Within HSE, Ba9La2S12 (space group C2/m) is found to have a calculated bandgap of 3.16 eV.
YMnFeGe2 (space group I-4m2) was studied in HSE, where its calculated bandgap equals 0.00 eV.
V6NiP (space group P3) was studied in PBEsol+DMFT, where its calculated bandgap equals 0.00 eV.
Within HSE, Cs3HoY2Se6 (space group C2/m) (remark: 4f levels left out) is found to have a calculated bandgap of 2.61 eV.
Zr2SnS2Se4 (space group P3m1) was studied in HISS, where its calculated bandgap equals 1.27 eV.
Within G0W0 with spin-orbit coupling, yttrium oxycyanamide (Y2O2(CN2)) (space group P-3m1) is found to have a calculated bandgap of 5.92 eV.
VI2Br (space group C2/m) was studied in HSE, where its calculated bandgap equals 1.40 eV.
Within HSE, Np2Ti2O5S2 (space group I4/mmm) is found to have a calculated bandgap of 0.50 eV.